First-principles data

## tetragonal Zr2PdIn (space group #123)
r2SCAN meta-GGA results
distance to the convex hull: 80 meV atom⁻¹
cohesive energy per atom: 4.97 eV per atom
DOS at the Fermi level: 0.70 per eV per atom
bare linear specific-heat coefficient γ_b: 6.60 mJ/(mol K²)
theoretical density: 8.35 g/cm^3

## tetragonal FePt2Cu (space group #123)
r2SCAN meta-GGA results
distance to the convex hull: 21 meV atom⁻¹
cohesive energy per atom: 5.29 eV per atom
DOS at the Fermi level: 0.29 per eV per atom
bare linear specific-heat coefficient γ_b: 2.76 mJ/(mol K²)
theoretical density: 15.46 g/cm^3
ΔE_f with SOC: -0.289 eV per atom
experiment: density = 15.6 g/cm³ (tulameenite, calculated from lattice constants, X-ray cell)

## orthorhombic La2Cu2Si3 (space group #63)
r2SCAN meta-GGA results
distance to the convex hull: 86 meV atom⁻¹
cohesive energy per atom: 4.87 eV per atom
DOS at the Fermi level: 0.18 per eV per atom
bare linear specific-heat coefficient γ_b: 2.94 mJ/(mol K²)
theoretical density: 5.93 g/cm^3

## SrEuZnN2 (space group I4mm)
r2SCAN meta-GGA results
distance to the convex hull: 30 meV atom⁻¹
cohesive energy per atom: 3.80 eV per atom
DOS at the Fermi level: 0.44 per eV per atom
bare linear specific-heat coefficient γ_b: 5.20 mJ/(mol K²)
theoretical density: 6.15 g/cm^3

## orthorhombic FeCoP2 (space group #31)
r2SCAN meta-GGA results
distance to the convex hull: 1 meV atom⁻¹
cohesive energy per atom: 4.52 eV per atom
DOS at the Fermi level: 0.24 per eV per atom
bare linear specific-heat coefficient γ_b: 2.28 mJ/(mol K²)
theoretical density: 6.58 g/cm^3

## orthorhombic CaNi2Al (space group #59)
r2SCAN meta-GGA results
distance to the convex hull: 52 meV atom⁻¹
cohesive energy per atom: 4.09 eV per atom
DOS at the Fermi level: 0.41 per eV per atom
bare linear specific-heat coefficient γ_b: 3.84 mJ/(mol K²)
theoretical density: 4.28 g/cm^3

## Au3Bi (space group R-3m)
r2SCAN meta-GGA results
distance to the convex hull: 57 meV atom⁻¹
cohesive energy per atom: 3.09 eV per atom
DOS at the Fermi level: 0.37 per eV per atom
bare linear specific-heat coefficient γ_b: 3.44 mJ/(mol K²)
theoretical density: 15.73 g/cm^3
ΔE_f with SOC: 0.074 eV per atom

## monoclinic Ba2Cu2FeO6 (space group #12)
r²SCAN+U results
distance to the convex hull: 148 meV atom⁻¹
DOS at the Fermi level: 0.22 per eV per atom
bare linear specific-heat coefficient γ_b: 5.8 mJ/(mol K²)
theoretical density: 6.01 g/cm^3

## hexagonal ErCo3B2 (space group #191)
r2SCAN meta-GGA results
distance to the convex hull: 13 meV atom⁻¹
DOS at the Fermi level: 0.34 per eV per atom
bare linear specific-heat coefficient γ_b: 4.80 mJ/(mol K²)
theoretical density: 9.59 g/cm^3
net magnetic moment excluding 4f moments: 0.27 μB per formula unit

## cubic La4GaSe3 (space group #221)
r²SCAN+rVV10 results
distance to the convex hull: 0.0 meV atom⁻¹
cohesive energy per atom: 5.41 eV per atom
DOS at the Fermi level: 0.29 per eV per atom
bare linear specific-heat coefficient γ_b: 5.36 mJ/(mol K²)
theoretical density: 6.23 g/cm^3

## Ba2AcRhO6 (space group C2/m)
r2SCAN meta-GGA results
distance to the convex hull: 31 meV atom⁻¹
cohesive energy per atom: 5.42 eV per atom
DOS at the Fermi level: 0.32 per eV per atom
bare linear specific-heat coefficient γ_b: 7.4 mJ/(mol K²)
theoretical density: 7.18 g/cm^3
ΔE_f with SOC: -2.414 eV per atom

## tetragonal VW2Ru9 (space group #123)
r2SCAN meta-GGA results
distance to the convex hull: 66 meV atom⁻¹
cohesive energy per atom: 6.48 eV per atom
DOS at the Fermi level: 0.90 per eV per atom
bare linear specific-heat coefficient γ_b: 25.4 mJ/(mol K²)
theoretical density: 13.25 g/cm^3
ΔE_f with SOC: -0.035 eV per atom